Simulation summary

formula & symmetry & case & theory & result \\
\hline
Ba3AlO4F & I4/mcm, no. 140 & - & r²SCAN+D3(BJ)-ATM & softest optical mode frequency at q = 0 (negative if unstable) 39.12 cm^-1; ⟨ε_∞⟩ 3.509; directionally averaged long-wavelength refractive index 1.873; signed birefringence (n_ε − n_ω) -0.013 \\
TiTaMn2 & Fm-3m & double counting: fixed, bands: pbesol, kelvin: 600 & PBEsol+DMFT at 600 K with a fixed double counting & relative DMFT spectral weight of the magnetic ions at the poorer gap edge (taken as 0 for no gap or a gap set by a wide band) 0.00 % \\